Calculations on CaB2Te4 (Cccm) with N12 yield an atomic volume of 26.1 Å3/atom.